Simulation summary

Formula, Space group, Method, Formation energy [eV/atom]
BeZrTe, "I4/mmm, No. 139", r2SCAN+rVV10, -0.35